Simulation summary

tetragonal titanium chromium manganese boride Ti2CrMn5B2 (P4/mbm, No. 127) / r²SCAN / site-resolved magnetic moment (Ti) -0.59 μB / site-resolved magnetic moment (Cr) -2.06 μB / site-resolved magnetic moment (B) -0.18 μB
monoclinic manganese chromate (P2/c, No. 13) / r2SCAN+U / site-resolved magnetic moment (Mn) 2.69 μB / site-resolved magnetic moment (Cr) 1.83 μB
rhombohedral calcium tantalum vanadium nitride Ca3Ta3VN8 (R-3m, No. 166) / r²SCAN / site-resolved magnetic moment (V) 0.98 μB
trigonal thallium manganese chromium iodide TlMnCrI6 (P312, No. 149) / r2SCAN+U+rVV10 / site-resolved magnetic moment (Mn) 4.61 μB / site-resolved magnetic moment (Cr) 3.23 μB / site-resolved magnetic moment (I) -0.04 μB
cubic tungsten manganese carbide W3Mn3C (Fd-3m, No. 227) / r²SCAN / site-resolved magnetic moment (W) -0.09 μB
monoclinic thallium copper aluminum fluoride TlCuAlF6 (C2, No. 5) / r²SCAN / site-resolved magnetic moment (Cu) 0.78 μB
Pu2H2TeSe (P-3m1) / r²SCAN / site-resolved magnetic moment (Pu) 4.35 μB / site-resolved magnetic moment (Te) -0.10 μB / site-resolved magnetic moment (Se) -0.08 μB
CrGeO4 (Cmmm) / r2SCAN+U / site-resolved magnetic moment (Cr) 1.91 μB
orthorhombic europium aluminum sulfide EuAl4S7 (Pmn21, No. 31) / r²SCAN / site-resolved magnetic moment (Eu) 6.91 μB
Rb2WClF6 (P1) / r2SCAN+U / site-resolved magnetic moment (W) 0.44 μB
hexagonal cerium cadmium aluminum sulfide Ce3CdAlS7 (P63, No. 173) / r²SCAN / site-resolved magnetic moment (Ce) 0.99 μB
VPd14Ga (P4/mmm) / r²SCAN / site-resolved magnetic moment (V) 1.59 μB
tetragonal intermetallic NiPdPtAu (P4mm, No. 99) / r²SCAN / site-resolved magnetic moment (Ni) 1.12 μB / site-resolved magnetic moment (Pd) 0.26 μB / site-resolved magnetic moment (Pt) 0.32 μB
orthorhombic barium actinium manganese sulfide BaAcMnS4 (Cmcm, No. 63) / r²SCAN / site-resolved magnetic moment (Mn) 3.65 μB
orthorhombic intermetallic V5Co (Cmmm, No. 65) / r²SCAN / site-resolved magnetic moment (Co) 1.19 μB
tetragonal iron rhodium gallium silicide Fe4Rh2GaSi (P-4m2, No. 115) / r²SCAN / site-resolved magnetic moment (Rh) 0.38 μB / site-resolved magnetic moment (Ga) -0.07 μB / site-resolved magnetic moment (Si) -0.07 μB
cubic cesium lithium ytterbium iodide Cs2LiYbI6 (Fm-3m, No. 225) / r2SCAN+rVV10 / site-resolved magnetic moment (Yb) 0.65 μB / site-resolved magnetic moment (I) 0.03 μB
rhombohedral tantalum vanadium telluride TaV3Te8 (R-3m, No. 166) / r2SCAN+rVV10 / site-resolved magnetic moment (Ta) 0.11 μB / site-resolved magnetic moment (V) 1.74 μB
Fr3P2 (C2/c) / r2SCAN+rVV10 / site-resolved magnetic moment (P) 0.15 μB
CaCu3Rh4O12 (Im-3) / r²SCAN / site-resolved magnetic moment (Cu) -0.07 μB / site-resolved magnetic moment (Rh) 0.16 μB / site-resolved magnetic moment (O) 0.03 μB
tetragonal chromium cobalt boride Cr2CoB2 (P4/mbm, No. 127) / r²SCAN / site-resolved magnetic moment (Cr) 1.52 μB / site-resolved magnetic moment (Co) 1.73 μB / site-resolved magnetic moment (B) -0.12 μB
rhombohedral intermetallic RhPt2Cu (R-3m, No. 166) / r²SCAN / site-resolved magnetic moment (Rh) 0.56 μB / site-resolved magnetic moment (Pt) 0.17 μB / site-resolved magnetic moment (Cu) 0.04 μB
YZrFe8B2 (P6/mmm) / r²SCAN / site-resolved magnetic moment (Y) -0.26 μB / site-resolved magnetic moment (Zr) -0.58 μB / site-resolved magnetic moment (B) -0.16 μB
tetragonal ordered Fe2NiGe0.5Si0.5 (P-4m2, No. 115) / r²SCAN / site-resolved magnetic moment (Ni) 0.56 μB
triclinic mercury vanadium chloride HgVCl3 (P-1, No. 2) / r2SCAN+U+rVV10 / site-resolved magnetic moment (V) 1.97 μB
tetragonal intermetallic CrNi2Pd (P4/mmm, No. 123) / r²SCAN / site-resolved magnetic moment (Ni) 0.39 μB / site-resolved magnetic moment (Pd) 0.07 μB
WCrFeAl (F-43m) / r²SCAN / site-resolved magnetic moment (W) -0.17 μB
monoclinic potassium bismuth plutonium selenide K3Bi2PuSe6 (C2/m, No. 12) / r2SCAN+rVV10 / site-resolved magnetic moment (Pu) 4.84 μB
trigonal actinium nickel aluminum oxide Ac3NiAl2O9 (P-3m1, No. 164) / r2SCAN+U / site-resolved magnetic moment (Ni) 1.29 μB
tetragonal lithium strontium uranium fluoride Li2SrUF8 (I-4, No. 82) / r2SCAN+U / site-resolved magnetic moment (U) 1.70 μB
monoclinic Eu1 K1 O12 P4 (P21, No. 4) / r²SCAN / site-resolved magnetic moment (Eu) 5.94 μB
tetragonal manganese iron aluminum sulfide MnFeAlS4 (P4122, No. 91) / r²SCAN / site-resolved magnetic moment (Mn) 3.97 μB / site-resolved magnetic moment (Fe) -3.75 μB